Calculations on BaCu3Zn2 (Cmcm) with DFT (r2SCAN) yield an elastic stiffness constant C$_{11}$ of 106 GPa, an elastic stiffness constant C$_{12}$ of 45.1 GPa, an elastic stiffness constant C$_{13}$ of 41.6 GPa, an elastic stiffness constant C$_{22}$ of 99.5 GPa, an elastic stiffness constant C$_{23}$ of 61.5 GPa and an elastic stiffness constant C$_{33}$ of 98.6 GPa. Calculations on Na$_{8}$OI$_{3}$Br$_{3}$ (R-3m) with r2SCAN+rVV10 yield an electron effective mass m$_{n}$* (density of states) of 0.39 m0, an effective density of states for electrons at T = 300 K of 6e+18 cm⁻³, a spacing of the two lowest CBs of 0.95 eV, a hole effective mass of 7.3 m0, a density of states effective mass of holes of 7.4 m0 and an effective density of states at the valence band edge at 300 K of 5.1e+20 cm⁻³. Calculations on Ba2Cu2CoO2S2 (I4/mmm) with DFT (r2SCAN) yield a root-mean-square displacement of Ba along one axis at 0 K of 0.036 Å, a root-mean-square displacement of Cu along one axis at 0 K of 0.058 Å, a root-mean-square displacement of Co along one axis at 0 K of 0.042 Å, a root-mean-square displacement of O along one axis at 0 K of 0.063 Å and a root-mean-square displacement of S along one axis at 0 K of 0.053 Å. With r2SCAN+U, we obtain for GdCoTeO$_{6}$ (P-31c) an E_above_hull of 0.0 meV/atom, a crystal density of 6.69 g cm⁻³ and a heat of formation with spin-orbit effects included of -2.034 eV atom⁻¹. With r2SCAN + spin-orbit coupling, we obtain for SrIn2P2 (R-3m) (remark: The undoped crystal's own electrons and holes change the coefficient by 10 μV/K or more up to 10¹⁸ per cm³ at 900 K, and the second set's often at heavier doping and lower temperature too. Those values hang on the gap, and on giving electrons and holes the same relaxation time. r2SCAN usually makes a gap too narrow. HSE06 gives these bands a gap of 0.95 eV) a σ$_{aa}$/τ at zero doping and T = 600 K of 0.0014 ×10¹⁸ per Ω m s, a σ$_{aa}$/τ at zero doping and T = 900 K of 0.030 ×10¹⁸ per Ω m s, an intrinsic electrical conductivity in the c direction divided by the relaxation time at 600 K of 0.0032 ×10¹⁸ per Ω m s and an intrinsic electrical conductivity in the c direction divided by the relaxation time at 900 K of 0.066 ×10¹⁸ per Ω m s. With r2SCAN+rVV10, we obtain for C10H12O4S (P21) a bulk elastic modulus of 12 GPa. Calculations on Cu$_{13}$Ge$_{3}$WS$_{16}$ (P-43n) with DFT (r2SCAN) yield an E$_{f}$ of -0.44 eV atom⁻¹. Calculations on Ag$_{2}$HgGeTe$_{3}$S (Cm) with DFT (r2SCAN) yield a crystal density of 6.295 g cm⁻³, an average distance from each atom to its closest neighbor of 2.517 Å, a lattice parameter a of 8.915 Å, a length of lattice vector b of 8.808 Å, a c of 7.468 Å and a β angle of the conventional unit cell of 125.6 degrees. Calculations on Tl2PbO4 (Pnma) with hybrid DFT (HSE06) yield an E$_{f}$ of -0.65 eV atom⁻¹. Calculations on RuIrO$_{4}$ (I4$_{1}$md) with DFT (r2SCAN) yield a calculated band gap including spin-orbit coupling of 0.00 eV. Calculations on Sc$_{3}$Sn$_{4}$ (Cmcm) with DFT (r2SCAN) yield a mean atoms-in-molecules (AIM) charge on Sc of 1.46 e and a mean atoms-in-molecules (AIM) charge on Sn of -1.10 e. Calculations on monoclinic LaBO$_{3}$ with hybrid DFT (HSE06) yield a calculated lowest direct bandgap of 6.55 eV and a calculated band gap including spin-orbit coupling of 6.24 eV. Calculations on Sc$_{3}$IrGa$_{3}$Si$_{2}$ (P-62m) with DFT (r2SCAN) yield a mean Bader basin volume V$_{Bader}$ of Sc of 11.3 Å³, a mean Bader basin volume V$_{Bader}$ of Ir of 24.1 Å³, a mean Bader basin volume V$_{Bader}$ of Ga of 15.5 Å³ and a mean Bader basin volume V$_{Bader}$ of Si of 23.7 Å³. Calculations on BaMg$_{2}$Sn$_{2}$ (P4/nmm) with DFT (r2SCAN) (remark: metallic, and in good metals electrons carry most of the heat) yield a Wiedemann–Franz electronic thermal conductivity at 300 K of 14 W/(m K), a Pugh's ratio B/G of 1.51, a longitudinal sound velocity v$_{L}$ of 4.01 km/s, a transverse speed of sound of 2.38 km/s, an average sound speed v$_{avg}$ of 2.63 km/s, a θ$_{D}$ of 254 K and a minimum lattice thermal conductivity of 0.51 W/(m K). Calculations on K$_{5}$AgCl$_{6}$ (C2/m) with r2SCAN+rVV10 yield an E_above_hull of 25 meV/atom, a cohesive energy of 3.30 eV atom⁻¹ and a crystal density of 2.52 g cm⁻³. Calculations on La$_{5}$Pb$_{3}$As (P6$_{3}$/mcm) with DFT (r2SCAN) yield an electric field gradient (EFG) V$_{zz}$ at lead nuclei of 24.0 ×10²¹ V/m², a Pb-site field-gradient asymmetry parameter of 0.01, an electric field gradient (EFG) V$_{zz}$ at arsenic nuclei of -2.46 ×10²¹ V/m², an As-site field-gradient asymmetry parameter of 0.00, an unsigned quadrupole coupling constant (QCC) of As of 18.5 MHz and a highest pure quadrupole resonance frequency of arsenic of 9.24 MHz.